ZrVC [R3m] | SevenNet-l3i5 (machine-learned potential) | volume of the conventional unit cell (hexagonal axes, Z = 3): 125.7 Å³
Hf$_2$Sr$_3$S$_7$ [I4/mmm, #139] | DFT-r2SCAN | volume of the conventional unit cell (24 atoms): 601.3 Å³ | volume per atom: 25.05 Å³
SnGe$_2$Te$_3$ [Cm, #8] | DFT-PBEsol | volume of the conventional unit cell: 332.2 Å³ | number of formula units Z: 2
Cr$_4$MnSrO$_8$ [Imm2, #44] | PBE+U | volume of the conventional unit cell: 375.5 Å³ | number of atoms in the cell: 28 | volume per atom: 13.41 Å³
MoTaCN [P3m1, #156] | DFT-PBEsol | volume of the conventional unit cell: 42.08 Å³ | number of atoms in the cell: 4
In$_2$ZnTa [P4/mmm, #123] | DFT-r2SCAN | volume of the conventional unit cell: 74.90 Å³ | number of formula units Z: 1 | volume per atom: 18.73 Å³
CsCl-type RuHf | r2SCANh | volume of the conventional unit cell (Z = 1): 33.62 Å³
Ga$_3$AsP$_2$ [P4mm, #99] | PET-OMAD-S (machine-learned potential) | volume of the conventional unit cell: 106.1 Å³ | number of atoms in the cell: 6 | volume per atom: 17.68 Å³
GaGeBi$_2$ [P$\bar{3}$m1, #164] | r2SCAN+rVV10 | volume of the conventional unit cell: 2422 Å³ | number of atoms in the cell: 80
Rb$_5$H$_4$Cl [P4/m, #83] | r2SCAN+rVV10 | volume of the conventional unit cell: 241.1 Å³ | number of atoms in the cell: 10
MgZrPdZn [F-43m] | M06-SX | volume of the conventional unit cell: 278.8 Å³ | number of atoms in the cell: 16
Ca$_3$SrO$_4$ [Pm$\bar{3}$m, #221] | PBEsol+D3 | volume of the conventional unit cell: 114.3 Å³ | number of formula units Z: 1
MoCu$_2$O$_4$ [Fddd, #70] | r2SCAN+rVV10 | volume of the conventional unit cell (56 atoms): 776.7 Å³ | volume per atom: 13.87 Å³
Be$_2$Cu$_2$Ni [P4/mmm, #123] | DFT-r2SCAN | volume of the conventional unit cell: 96.00 Å³ | number of formula units Z: 2
Ca$_2$As$_2$O$_7$ [Pnma, #62] | DFT-r2SCAN | volume of the conventional unit cell: 628.3 Å³ | number of formula units Z: 4
PaNaO$_3$ [Pm$\bar{3}$m, #221] | r2SCAN+rVV10 | volume of the conventional unit cell: 80.65 Å³ | number of atoms in the cell: 5
K2LaTh5O11N [P21/m] | DFT-HSE06 | volume of the conventional unit cell (40 atoms): 653.2 Å³
NaRuBr6 [P42/m] | r2SCAN+rVV10 | volume of the conventional unit cell: 455.8 Å³ | number of formula units Z: 2
ScBa$_2$As$_2$ [Ibam, #72] | DFT-r2SCAN | volume of the conventional unit cell (20 atoms): 653.8 Å³
Sn$_7$Ge$_3$Si$_2$ [P3m1, #156] | MACE-MPA-0 (machine-learned potential) | volume of the conventional unit cell (12 atoms): 356.2 Å³
Pb$_5$O$_4$S [P2$_1$/m, #11] | r2SCAN+rVV10 | volume of the conventional unit cell: 425.8 Å³ | number of formula units Z: 2 | volume per atom: 21.29 Å³
Heusler PbPd$_2$Sc | DFT-r2SCAN | volume of the conventional unit cell (16 atoms): 292.5 Å³
Ca2SnO4 [Pbam] | DFT-PBE | volume of the conventional unit cell: 188.0 Å³ | number of formula units Z: 2 | volume per atom: 13.43 Å³
Rh3Co [Pm-3m] | MACE-MPA-0 (machine-learned potential) | volume of the conventional unit cell: 54.48 Å³ | number of atoms in the cell: 4